DFT results

When hcp titanium is calculated with HSE06, the volume of the unit cell (2 atoms) is 34.37 Å³.

We ran PBE+D3(BJ) on B2 rubidium chloride and found that its volume of the unit cell is 60.79 Å³ and its number of atoms in the cell is 2.

When lanthanum metal (Im-3m) is calculated with PET-MAD-S 1.6 (machine-learned potential), the volume of the unit cell (2 atoms) is 69.59 Å³ and the volume per atom is 34.80 Å³.

When NaSCN (Pnma) is calculated with r2SCAN, the volume of the unit cell (Z = 4) is 301.1 Å³.

When AuAg3Mg4 (Im-3m) is calculated with EAM (force field), the volume of the unit cell (16 atoms) is 312.1 Å³ and the volume per atom is 19.51 Å³.

We ran rev-vdW-DF2 on W5HfTa2 (P-4m2) and found that its volume of the unit cell is 134.6 Å³ and its number of atoms in the cell is 8.

When AlCsSi (P4/nmm) is calculated with r2SCAN, the volume of the unit cell (6 atoms) is 175.1 Å³.

We ran optB86b-vdW on In2GaN2As (P3m1) and found that its volume of the unit cell is 108.2 Å³ and its number of formula units Z is 1.

We ran HSE06 on InAlSc2O6 (P2_1/c) and found that its volume of the unit cell is 210.6 Å³, its number of formula units Z is 2 and its volume per atom is 10.53 Å³.

When Al2Zn2PN5 (Pc) is calculated with r²SCAN+rVV10, the volume of the unit cell is 828.8 Å³, the number of atoms in the cell is 80 and the volume per atom is 10.36 Å³.

When Sc2Si3 (Immm) is calculated with PBEsol, the volume of the unit cell (10 atoms) is 165.6 Å³ and the volume per atom is 16.56 Å³.

When LaAl3C3 (P63/mmc) is calculated with r2SCAN, the volume of the unit cell is 188.1 Å³ and the number of atoms in the cell is 14.

When CdMgSe2 (R3m) is calculated with HSE06, the volume of the unit cell (hexagonal axes) is 332.0 Å³ and the number of formula units Z is 3.

We ran SCAN on Ga4NPAs2 (P-4m2) and found that its volume of the unit cell (Z = 1) is 150.7 Å³.

We ran r²SCAN+rVV10 on RuY6Te5 (C2/m) and found that its volume of the unit cell (24 atoms) is 698.9 Å³.

We ran r2SCAN on Al3NiY3Si2 (P-62m) and found that its volume of the unit cell (Z = 1) is 169.3 Å³.